Computed values

formula & space group & system & theory & remark & result \\
\hline
CaCoNiGa2 & P42/mmc & on the lattice of CaCoNiSi2 & DFT (PBEsol) & - & N(E) within ~0.2 eV of E_F 0.524 states/eV per atom \\
Pd5In & P-6m2, #187 & - & DFT-LDA & - & N(E) within ~0.2 eV of E_F 1.487 states/eV per atom \\
CaLaIr4As4 & P4/mmm, #123 & +4.5% biaxial strain in the (001) plane & vdW-DF-cx & doubtful & N(E) within ~0.2 eV of E_F 0.846 states/eV per atom \\
BaRu2C2 & I4/mmm & - & DFT (PBEsol) & - & N(E) within ~0.2 eV of E_F 0.459 states/eV per atom; modulus of rigidity (Hill average) 55.55 GPa; Hill-averaged Young's modulus 143.7 GPa; second-order elastic constant C11 250.9 GPa; second-order elastic constant C12 122.7 GPa; second-order elastic constant C13 56.36 GPa \\
Mg3Y2La & P4/mmm & - & PBEsol+SOC & - & N(E) within ~0.2 eV of E_F 1.182 states/eV per atom \\
Au3Sb & Pm-3m & - & MS-PBEl & - & N(E) within ~0.2 eV of E_F 0.305 states/eV per atom; mean magnitude of the group velocity on the Fermi surface 10.15 10⁵ m/s \\
Cu7Co & Fm-3m, #225 & on the lattice of Rh7Co & HISS & - & N(E) within ~0.2 eV of E_F 0.246 states/eV per atom; electron spin polarization in an energy window around E_F 2.07 %; maximum local spin moment 2.044 μB \\
Fe2CoB2 & P4/mbm & - & DFT-LDA & doubtful: it relaxed to a cell whose proportions differ from the given one's by over 8% & N(E) within ~0.2 eV of E_F 0.996 states/eV per atom; electron spin polarization in an energy window around E_F 1.82 %; modulus of rigidity (Hill average) 154.4 GPa; Hill-averaged Young's modulus 402.3 GPa; second-order elastic constant C11 474.3 GPa; second-order elastic constant C12 235.1 GPa \\
CrFeCoSi & F-43m, #216 & - & r2SCAN-L & doubtful & N(E) within ~0.2 eV of E_F 0.634 states/eV per atom; mean magnitude of the group velocity on the Fermi surface 1.954 10⁵ m/s; electron spin polarization in an energy window around E_F 65.54 %; maximum local spin moment 2.498 μB \\
V5Pd & C2/m, #12 & -2.25% biaxial strain in the (001) plane & r2SCAN+rVV10 & - & N(E) within ~0.2 eV of E_F 0.799 states/eV per atom; elastic strain energy 14.31 meV/atom; avg. in-plane stress (+ = tension) -7.750 GPa \\
CaPt2AlSn & P4/nmm, #129 & - & WC & - & N(E) within ~0.2 eV of E_F 0.578 states/eV per atom \\
Ru2RhNi2Ga5 & R-3m & -0.5% uniaxial strain along [0001] & r2SCAN meta-GGA & - & N(E) within ~0.2 eV of E_F 0.383 states/eV per atom; elastic strain energy 0.250 meV/atom; applied uniaxial stress (σ > 0 for tension) -1.199 GPa \\